Simulation summary

RbNaGe2H6 [Pm, #6], on the lattice of KNaGe2H6 by r2SCAN meta-GGA (remark: without LO-TO splitting) → top optical phonon 1851 cm⁻¹
antiperovskite Mg3BiN, Bi_i defect by HSE06 hybrid DFT (remark: further charges may be stable) → transition level above valence band (+3/+1) 0.29 eV, transition level below conduction band (+3/+1) 0.97 eV
RuCo2Pt5Ni2 [P2/m, #10] by r2SCAN meta-GGA → net moment 0.9 μB per atom
MgCr2HfS6 [R3, #146] by r2SCAN meta-GGA → effective density of valence states at 300 K 5.8e+19 per cm³, distance to the next valence band of its spin 0.06 eV, distance to the valence top of the other spin 0.09 eV
WPt5 [R32, #155], neutral Va_W defect, 24-atom cell, W-rich by DFT (PBEsol) → defect formation energy 2.2 eV
SrGd2Co2O7 [P2_1, #4] by HSE06 hybrid DFT (remark: In HSE06's run a moment on Co fell from 1.56 to 0.14 μB. In many like cases that we examined, a state that kept its moment lay lower in HSE06, so this gap may be a higher state's, and far off) → sizes of the largest moments within atomic spheres (Gd) 6.86 μB, sizes of the largest moments within atomic spheres (Co) 3.05 μB, sizes of the largest moments within atomic spheres (O) 0.12 μB
lithium tantalate (LiTaO3) [Cmcm, #63] by r2SCAN shifted to the HSE06 gap → refractive index at long wavelengths 2.12, electronic permittivity 4.49, refractive index at 589 nm 2.18, birefringence at long wavelengths 0.037, birefringence at 589 nm 0.043, Abbe number 25 [measured: LiTaO3 (R3c): refractive index = 2.18 (single crystal, at 633 nm, listed as n0), electronic permittivity = 4.75 (single crystal, at 500 nm, along c, square of index near 500 nm, not long-wavelength limit), size of the birefringence = 0.006 (single crystal, at 589 nm)]
Pt3Ge [Imma, #74] by r2SCAN meta-GGA → field gradient Vzz (Ge) -5.05 ×10²¹ V/m², field gradient's asymmetry (Ge) 0.78, quadrupole coupling size (Ge) 23.9 MHz, highest NQR line (Ge) 3.79 MHz